Calculated properties

| compound | symmetry | functional | remark | Θ_CW [K] |
|---|---|---|---|---|
| Sc5GaSi2 | I4/mcm | DFT-r2SCAN | - | 2.7 |
| CrAcPoO6 | #163 | DFT-r2SCAN | - | -368 |
| Cd3MnCl8 | R-3m | r2SCAN+U+rVV10 | - | -4.4 |
| PtCrTaO6 | P42nm | r2SCAN+U | - | -35 |
| NiKCs2F6 | #139 | r2SCAN+U | - | 0.42 |
| Al4Co5Mg | #123 | DFT-r2SCAN | - | -201 |
| CrGaSbO6 | #102 | r2SCAN+U | - | 9.7 |
| IrNa3Cl7 | #8 | r2SCAN+rVV10 | - | -0.62 |
| NbLa2CaO6 | #148 | DFT-r2SCAN | - | 4.6 |
| ZnAuF6 | P21/c | DFT-r2SCAN | - | -16 |
| Ag2Ba2F7 | #12 | DFT-r2SCAN | - | 343 |
| GaV2N | #194 | DFT-r2SCAN | The state that began with all its spins parallel has lost its moments, and lies 10 meV per spin above this order in r2SCAN, which is far less than parallel spins do in the model. So its spins don't follow the model, and none of these values can be relied on | -438 |